DFT results

When trigonal InZnSbTe in P3m1 is calculated with r2SCAN+rVV10, the conventional cell volume is 126.2 Å³, the number of formula units Z is 1 and the volume per atom is 31.55 Å³.
We ran MACE-MPA-0 (machine-learned potential) on cubic ScInCs2H6 in Fm-3m and found that its conventional cell volume (Z = 4) is 768.9 Å³ and its volume per atom is 19.22 Å³.